Simulation summary

formula, space group, system, functional, remark, result
Cu2CdSiTe2S2, "Fmm2, orthorhombic", "aluminum-for-silicon substitution, in the growth limit that most favours this defect", r2SCAN with HSE06 band edges, -, ΔEf(q = 0) with the Fermi energy at the VBM 0.96 eV; ΔEf(q = -1) with the Fermi energy at the VBM 1.01 eV
SrAu2O4, "I41/a, tetragonal", "gold-on-strontium antisite defect, Δμ from equilibrium with the host's decomposition products", r2SCAN with HSE06 band edges, -, ΔEf(q = 0) with the Fermi energy at the VBM 3.64 eV; ΔEf(q = -1) with the Fermi energy at the VBM 5.64 eV
CsSmSiS4, "P212121, orthorhombic", "hydrogen at an interstitial site, in the growth limit that most favours this defect", r2SCAN+rVV10 with HSE06 band edges, -, ΔEf(q = +1) with the Fermi energy at the VBM -0.29 eV; ΔEf(q = 0) with the Fermi energy at the VBM 2.67 eV; ΔEf(q = -1) with the Fermi energy at the VBM 4.58 eV
Mg6SeS5, "C2/m, monoclinic", "lithium-for-magnesium substitution, 4i, frac. coords. 0.26 0 0.75, growth conditions minimizing the defect's E_form", r2SCAN with HSE06 band edges, further charges may be stable, ΔEf(q = +1) with the Fermi energy at the VBM 1.44 eV; ΔEf(q = 0) with the Fermi energy at the VBM 1.06 eV; ΔEf(q = -1) with the Fermi energy at the VBM 1.57 eV
ZnC2O4, P21/c, "interstitial H, in the growth that favours it most", r2SCAN with HSE06 band edges, -, ΔEf(q = +1) with the Fermi energy at the VBM -1.35 eV; ΔEf(q = 0) with the Fermi energy at the VBM 2.08 eV; ΔEf(q = -1) with the Fermi energy at the VBM 5.03 eV
BaSnF6, "R-3, rhombohedral", "antimony-for-tin substitution, in the growth limit that most favours this defect", r2SCAN with HSE06 band edges, -, ΔEf(q = +1) with the Fermi energy at the VBM -4.99 eV; ΔEf(q = -1) with the Fermi energy at the VBM 6.25 eV
3C-SiC, F-43m, "Na on Si's site, in the growth that favours it most", r2SCAN with HSE06 band edges, further charges may be stable, ΔEf(q = +2) with the Fermi energy at the VBM 6.75 eV; ΔEf(q = 0) with the Fermi energy at the VBM 6.32 eV; ΔEf(q = -1) with the Fermi energy at the VBM 8.14 eV; ΔEf(q = -2) with the Fermi energy at the VBM 10.34 eV; ΔEf(q = -3) with the Fermi energy at the VBM 13.05 eV
Na3As, "P63/mmc, hexagonal", "nitrogen-for-arsenic substitution, in the growth limit that most favours this defect", r2SCAN with HSE06 band edges, further charges may be stable, ΔEf(q = +1) with the Fermi energy at the VBM 2.02 eV; ΔEf(q = 0) with the Fermi energy at the VBM 2.29 eV
Ba2YAlSe5, "P-1, triclinic", "potassium-for-barium substitution, 2i, frac. coords. 0.13 0.48 0.29, growth conditions minimizing the defect's E_form", r2SCAN+rVV10 with HSE06 band edges, further charges may be stable, ΔEf(q = 0) with the Fermi energy at the VBM 0.96 eV; ΔEf(q = -1) with the Fermi energy at the VBM 1.38 eV
Ag2SnTeSe2, "Cmc21, orthorhombic", "silver vacancy, in the growth limit that most favours this defect", r2SCAN+rVV10 with HSE06 band edges, -, ΔEf(q = 0) with the Fermi energy at the VBM 0.69 eV; ΔEf(q = -1) with the Fermi energy at the VBM 0.76 eV
Sn2P2Se6, "P21/c, monoclinic", "sulfur-for-selenium substitution, 4e site at (0.1, 0.19, 0.94), most favorable growth conditions for the defect", r2SCAN+rVV10 with HSE06 band edges, further charges may be stable, ΔEf(q = 0) with the Fermi energy at the VBM -0.06 eV; ΔEf(q = -2) with the Fermi energy at the VBM 3.20 eV
alpha-Al2O3, -, "boron-for-oxygen substitution, in the growth limit that most favours this defect", r2SCAN with HSE06 band edges, further charges may be stable, ΔEf(q = +3) with the Fermi energy at the VBM -6.28 eV; ΔEf(q = +2) with the Fermi energy at the VBM -2.79 eV; ΔEf(q = +1) with the Fermi energy at the VBM 1.65 eV; ΔEf(q = 0) with the Fermi energy at the VBM 6.27 eV; ΔEf(q = -1) with the Fermi energy at the VBM 11.41 eV; ΔEf(q = -2) with the Fermi energy at the VBM 17.69 eV
Cs2Ac2ZrSe6, C2/m, "Zr on Ac's site, in the growth that favours it most", r2SCAN+rVV10 with HSE06 band edges, further charges may be stable, ΔEf(q = +2) with the Fermi energy at the VBM -1.36 eV; ΔEf(q = +1) with the Fermi energy at the VBM -1.64 eV; ΔEf(q = 0) with the Fermi energy at the VBM 0.56 eV; ΔEf(q = -1) with the Fermi energy at the VBM 3.30 eV
m-GaTe, -, "selenium-for-tellurium substitution, 4i, frac. coords. 0.34 0 0.32, growth conditions minimizing the defect's E_form", r2SCAN+rVV10 with HSE06 band edges, -, ΔEf(q = 0) with the Fermi energy at the VBM 0.09 eV
Li3TlTiS4, P-43m, "Ti on Li's site, in the growth that favours it most", r2SCAN+rVV10 with HSE06 band edges, -, ΔEf(q = +3) with the Fermi energy at the VBM -1.64 eV; ΔEf(q = +2) with the Fermi energy at the VBM -1.39 eV; ΔEf(q = +1) with the Fermi energy at the VBM -0.49 eV; ΔEf(q = 0) with the Fermi energy at the VBM 2.12 eV; ΔEf(q = -1) with the Fermi energy at the VBM 5.42 eV
Tm3B5O12, "Pmna, orthorhombic", "oxygen interstitial, in the growth limit that most favours this defect", r2SCAN with HSE06 band edges, -, ΔEf(q = +2) with the Fermi energy at the VBM 1.61 eV; ΔEf(q = +1) with the Fermi energy at the VBM 2.28 eV; ΔEf(q = 0) with the Fermi energy at the VBM 3.33 eV; ΔEf(q = -1) with the Fermi energy at the VBM 6.82 eV; ΔEf(q = -2) with the Fermi energy at the VBM 10.82 eV